HfV₂Co (#160) | r2SCAN meta-GGA | cell volume (hexagonal axes): 709.0 Å³ | number of atoms in the cell: 48
La3Ru2Pb3 (C2/m) | PET-OMat-S (machine-learned potential) | conventional cell volume (Z = 2): 437.9 Å³
Cr₆Rh₅Ir (#71) | r2SCAN meta-GGA | conventional cell volume (Z = 2): 326.6 Å³
BaSc₂TeSe₂S (#63) | r2SCAN meta-GGA | cell volume: 748.7 Å³ | number of atoms in the cell: 28
Cs₃H₂F (#139) | HSE06 hybrid DFT | cell volume V: 367.8 Å³ | number of atoms in the cell: 12
Ti₂O₃ (#15) | r2SCAN+U | unit cell volume (Z = 4): 217.2 Å³ | volume per atom: 10.86 Å³
CoNb (#123) | HSE06 hybrid DFT | unit-cell volume (Z = 1): 27.28 Å³
Co2AlGe (Fm-3m) | WC | cell volume V (Z = 4): 184.6 Å³ | volume per atom: 11.54 Å³
TiCo2NiSi2 (Pmc21) | PET-OMat-S (machine-learned potential) | unit cell volume (Z = 2): 143.0 Å³
Cu4Cd3SnBi4 (P-43m) | PET-OMAD-S (machine-learned potential) | volume of the unit cell: 268.7 Å³ | number of atoms in the cell: 12 | volume per atom: 22.39 Å³
NbRu2Ge (Fm-3m) | r2SCAN+SOC | unit cell volume (16 atoms): 234.3 Å³ | volume per atom: 14.64 Å³
Nb₂O₃ (#148) | HSE06 hybrid DFT | unit cell volume (hexagonal axes, Z = 12): 809.5 Å³ | volume per atom: 13.49 Å³
ScSe2S (Cmcm) | vdW-DF3-opt2 | unit cell volume: 319.2 Å³ | number of atoms in the cell: 16
InAlSb₂ (#160) | r2SCAN meta-GGA | cell volume (hexagonal axes, 24 atoms): 774.0 Å³
Ti₅Nb (#10) | vdW-DF2 | cell volume V (6 atoms): 108.9 Å³ | volume per atom: 18.14 Å³
V₃W₂Mo (#164) | r2SCAN meta-GGA | conventional cell volume: 86.22 Å³ | number of atoms in the cell: 6
TaRu₃Al₂ (#123) | r2SCAN+SOC | conventional cell volume (6 atoms): 85.01 Å³ | volume per atom: 14.17 Å³
Ca2Mg3Ir (P63/mmc) | r2SCAN meta-GGA | unit-cell volume (Z = 2): 279.0 Å³ | volume per atom: 23.25 Å³
Mg₂₃OsMo₈O₄₈ (#146) | HSE06 hybrid DFT | volume of the unit cell (hexagonal axes): 2498 Å³ | number of atoms in the cell: 240
CuAlBr4 (Cmmm) | PET-OMAD-S+D3(BJ) (machine-learned potential) | volume of the conventional unit cell: 273.8 Å³ | number of atoms in the cell: 12
NaScSiO4 (R-3) | r2SCAN meta-GGA | conventional cell volume (hexagonal axes): 583.0 Å³ | number of formula units Z: 6 | volume per atom: 13.88 Å³
Ti₄AuZn (#123) | LAK | cell volume V: 103.1 Å³ | number of atoms in the cell: 6 | volume per atom: 17.19 Å³
BeZnS₂ (#115) | DFT (PBE) | volume of the conventional unit cell: 68.70 Å³ | number of formula units Z: 1
FeCo₂Pt (#123) | EAM (force field) | cell volume: 47.49 Å³ | number of formula units Z: 1 | volume per atom: 11.87 Å³